First-principles data

[MACE-MPA-0 (machine-learned potential)] AgAlSe2 (R-3m): lowest optical phonon at the zone centre (negative if imaginary) = 41.55 cm⁻¹
[r²SCAN] EuAu (Pnma): site moments (Eu) = 6.87 μB
[v2-sregTM] Mg2Ni4AsP3 (Amm2), +5.4% shear strain between [100] and [001]: density of states within about 0.2 eV of the Fermi level = 0.435 states/eV per atom
[r²SCAN] Nd2MgSnO6 (P21/c): highest polar longitudinal frequency = 655 cm-1
[r²SCAN] NpNi2Si2 (I4/mmm): density of states within about 0.4 eV of the Fermi level = 0.996 states/eV per atom, spin polarisation near the Fermi level = -4.58 %, largest spin moment on one atom = 3.378 μB
[r²SCAN] NaCa2ReO6 (P21/c): mean Bader basin volume (Na) = 7.5 Å³, mean Bader basin volume (Ca) = 11.8 Å³, mean Bader basin volume (Re) = 8.4 Å³, mean Bader basin volume (O) = 14.1 Å³
[HSE03] Zr2CS MAX phase (P63/mmc), -3% biaxial strain in the (10-10) plane: density of states within about 0.2 eV of the Fermi level = 0.159 states/eV per atom
[optB88-vdW] RhNiCuAl3 (P4mm): density of states within about 0.2 eV of the Fermi level = 0.316 states/eV per atom
[r2SCAN+rVV10 with HSE06 band edges] InGaO3(11-20) with a copper indium sulfide (101) overlayer: valence offset (film less substrate) = 2.34 eV, conduction offset (film less substrate) = 0.228 eV
[r2SCAN+rVV10] CsB2C4N (C2/c): shear modulus = 57 GPa, Young's modulus = 145 GPa
[r2SCAN+rVV10] cadmium cyanamide (01-12) covered by hafnium monosilicide (210): shortest distance across = 2.16 Å, interface dipole = 0.37 eV
[SevenNet-l3i5 (machine-learned potential)] InGa3N3Sb (Cm), -2.4% biaxial strain in the (001) plane: volume = 18.7 Å³/atom
[r2SCAN+rVV10 with HSE06 band edges] Pnma NiSi(001) on I-42d AgAlSe2(110) (remark: this method failed a lab check: a barrier's change between two metals on one substrate): electron barrier = 1.01 eV, hole barrier = 1.30 eV
[r2SCAN+rVV10 with HSE06 band edges] I-43d Bi4Si3O12(100) on P63mc BeO(11-20): valence offset (film less substrate) = 0.38 eV
[r2SCAN+rVV10] Ba6Pt2CuBr3 (C2/m): field gradient Vzz (Cu) = -2.13 ×10²¹ V/m², field gradient's asymmetry (Cu) = 0.07, quadrupole coupling size (Cu) = 11.3 MHz, highest NQR line (Cu) = 5.66 MHz
[r2SCAN+U] NaCaMgCrSi4O12 (C2): magnetisation = 0.16 T